Q: What does r2SCAN, harmonic, at constant volume give for RaAcPt2 (space group P21/m)?
A: The harmonic heat capacity CV at 298 K (r2SCAN) is 98.8 J/(mol K).